According to GGA-PBEsol, orthorhombic LaYO3 [Pnma, No. 62] (+1.2% (001) biaxial strain) has an energy relative to the unstrained cell of 2.991 meV/atom and a mean in-plane stress, positive in tension of 2.637 GPa.

According to r2SCAN meta-GGA, orthorhombic AgCu2PS4 [Pmn2_1, No. 31] (remark: signs depend on the cell's orientation) has a piezoelectric strain coefficient (d15) of 4.9 pC/N, a piezoelectric strain coefficient (d24) of 3.8 pC/N, a piezoelectric strain coefficient (d31) of 2.5 pC/N, a piezoelectric strain coefficient (d32) of 1.1 pC/N and a piezoelectric strain coefficient (d33) of -3.3 pC/N.